Computed values

| crystal | symmetry | theory | remark | result |
|---|---|---|---|---|
| Ti4RuCo4Ni | P4/mmm | PET-OMat-S (machine-learned potential) | - | unit cell volume 129.7 Å³; number of atoms in the cell 10 |
| B3 beryllium sulphide | - | PET-OMat-S (machine-learned potential) | - | volume of the conventional unit cell 116.0 Å³; number of formula units Z 4 |
| YRh2B2C | Fmmm | PBEsol | - | unit-cell volume 289.0 Å³; number of atoms in the cell 24 |
| NaSeO4 | P-1 | HSE06 | - | cell volume V 175.0 Å³; number of formula units Z 2 |
| Sr3Ni2O6 | I4/mmm | r2SCAN | - | volume of the unit cell (22 atoms) 287.1 Å³ |
| Co | Fm-3m | PBEsol | - | unit cell volume 41.42 Å³; number of atoms in the cell 4 |
| Mn2Fe3Pt2Ni | Pmm2 | SevenNet-0 (machine-learned potential) | not the ground state; doubtful: it relaxed to a cell whose proportions differ from the given one's by over 8% | unit-cell volume (Z = 1) 100.1 Å³ |
| FeB-type HfSi | Pnma | rVV10 | - | volume of the unit cell 138.6 Å³; number of formula units Z 4 |
| rock-salt NbC | Fm-3m | PBEsol | - | volume of the conventional unit cell (Z = 4) 87.97 Å³ |
| half-Heusler TiPdGe | - | PBEsol | - | cell volume V (Z = 4) 203.7 Å³; volume per atom 16.97 Å³ |
| CsCu2Cl2I | P21/m | r2SCAN | - | unit cell volume 347.5 Å³; number of atoms in the cell 12; volume per atom 28.95 Å³ |
| La3Ga5SnO14 | P3 | r2SCAN | - | cell volume V (Z = 1) 306.8 Å³ |
| AgCu2AsO4 | Pmn21 | r2SCAN | - | unit cell volume 200.4 Å³; number of formula units Z 2; volume per atom 12.52 Å³ |
| rhodium metal (Rh) | P63/mmc | r2SCAN | - | unit-cell volume 54.96 Å³; number of atoms in the cell 4 |
| Na2HgSiS4 | I-4 | r²SCAN+rVV10 | - | cell volume V 380.3 Å³; number of atoms in the cell 16 |
| nickel monosilicide (NiSi) | P4/nmm | LAK | - | unit-cell volume 46.59 Å³; number of formula units Z 2 |
| CoRh3Ag2Cu2 | P1 | PBEsol | - | volume of the conventional unit cell (Z = 1) 108.1 Å³ |
| CoPt5Ni2 | I4/mmm | r2SCAN | - | unit cell volume 222.1 Å³; number of atoms in the cell 16; volume per atom 13.88 Å³ |
| CoPdSi | F-43m | SCAN | - | cell volume V (Z = 4) 159.1 Å³ |
| BaCa2I5Br | Cm | r2SCAN | - | unit-cell volume 801.0 Å³; number of atoms in the cell 18 |
| KTaS3 | R3m | PET-OMAD-S (machine-learned potential) | doubtful | cell volume (hexagonal axes) 332.8 Å³; number of formula units Z 3 |
| Ti2Au2AlIn | Amm2 | r2SCAN | - | unit cell volume 208.4 Å³; number of formula units Z 2 |
| AgAlSnS4 | P4322 | r²SCANh | - | conventional cell volume 575.4 Å³; number of formula units Z 4 |
| Ag2AuF3 | C2/m | r2SCAN | - | unit cell volume (Z = 4) 368.2 Å³ |
| molybdenum diphosphide (MoP2) | Cmc21 | LDA | - | cell volume V (Z = 4) 171.4 Å³ |
| In2Al3P4Sb | Imm2 | MS1 | - | unit cell volume 487.5 Å³; number of formula units Z 2; volume per atom 24.38 Å³ |
| MgCdS2 | P4/mmm | PBEsol | - | cell volume 74.97 Å³; number of formula units Z 1; volume per atom 18.74 Å³ |
| BaCa2Ni3Sn3Ge6 | Fmm2 | r2SCAN | - | unit cell volume 1244 Å³; number of formula units Z 4 |
| CsAs4O6Cl | R3m | r²SCAN+rVV10 | - | conventional cell volume (hexagonal axes, 36 atoms) 730.1 Å³ |
| PbFCl-type lanthanum fluoride sulfide | - | PBE | - | unit-cell volume 115.6 Å³; number of atoms in the cell 6 |
| MgHf6N3S6 | P-31m | r2SCAN | - | conventional cell volume (Z = 1) 268.8 Å³ |
| MgCdZn2Te4 | Cm | SevenNet-l3i5 (machine-learned potential) | - | cell volume V 519.2 Å³; number of atoms in the cell 16 |